| crystal | symmetry | method | magnetic moment [μB/atom] |
|---|---|---|---|
| orthorhombic CePt intermetallic | Cmcm | LAK | 0.71 |